Calculations on Y$_{2}$AgSn (P4/mmm) with DFT (PBEsol) yield a bulk modulus of 72 GPa.